YCoC (P42/mmc, no. 131) was studied in r2SCAN+rVV10, where its highest plasma frequency of any direction equals 2.43 eV.